First-principles data

Ba2SrCa6 (C2/m)
functional: r²SCAN
energy above the convex hull: 18 meV per atom
cohesive energy Ec: 2.03 eV per atom
DOS at the Fermi level: 0.79 per eV per atom
band value of the electronic specific heat coefficient: 16.65 mJ/(mol K²)
density: 2.24 g/cm^3

rhombohedral Gd2Co17
functional: r²SCAN
energy above the convex hull: 0.0 meV per atom
cohesive energy Ec: 4.71 eV per atom
DOS at the Fermi level: 0.85 per eV per atom
band value of the electronic specific heat coefficient: 38.2 mJ/(mol K²)
density: 9.11 g/cm^3
measured: density = 8.882 g/cm³ (Th2Zn17 type, X-ray density)

beta-Al2TiO5 (Cmcm)
functional: r²SCAN
phonon entropy at 50 K: 1.6 J/(mol K)
phonon entropy at 100 K: 14.4 J/(mol K)
phonon entropy at 200 K: 58.4 J/(mol K)
phonon entropy at 298 K: 104.0 J/(mol K)
phonon entropy at 600 K: 215.2 J/(mol K)
phonon entropy at 1000 K: 310.4 J/(mol K)
measured: standard entropy = 109.7 J/(mol K) (298 K)

CaMgPd2In4 (Amm2)
functional: r²SCAN
energy above the convex hull: 36 meV per atom
cohesive energy Ec: 3.27 eV per atom
DOS at the Fermi level: 0.31 per eV per atom
band value of the electronic specific heat coefficient: 5.76 mJ/(mol K²)
density: 7.04 g/cm^3